Calculated properties

## Ge5As2Te8 in C2/m
r2SCAN+rVV10 results
unit-cell volume (Z = 2): 803.4 Å³